DFT results

Formula, Space group, Functional, Remark, K/G, Speed of sound (longitudinal) [km s⁻¹], Transverse speed of sound [km s⁻¹], Mean acoustic wave velocity [km s⁻¹], Debye temperature (ΘD) [K], Lower limit of lattice thermal conductivity [W/m·K]
Ga5AgSe8, #111, r2SCAN+rVV10, -, 2.09, 3.63, 1.96, 2.19, 225, 0.50
FeBa3Sb2O6, #12, r2SCAN+U, "metallic, and in good metals electrons carry most of the heat", 1.69, 4.63, 2.66, 2.96, 340, 0.82
double perovskite RuCoLa2O6, -, r2SCAN+U, -, 3.09, 5.80, 2.76, 3.10, 398, 1.2
Ba5Si2As, #140, r²SCAN, -, 1.71, 3.35, 1.92, 2.13, 191, 0.36
RhCo4Zr, #216, r²SCAN, "metallic, and in good metals electrons carry most of the heat", 2.65, 5.75, 2.88, 3.23, 410, 1.2
Ir7Fe, #225, r²SCAN, "metallic, and in good metals electrons carry most of the heat", 1.64, 5.49, 3.19, 3.54, 436, 1.1
TiFe2P2, P-3m1, r²SCAN, "metallic, and in good metals electrons carry most of the heat", 1.80, 6.23, 3.52, 3.92, 488, 1.3
Y7S8, #225, r²SCAN, "metallic, and in good metals electrons carry most of the heat", 1.59, 6.00, 3.51, 3.89, 411, 0.91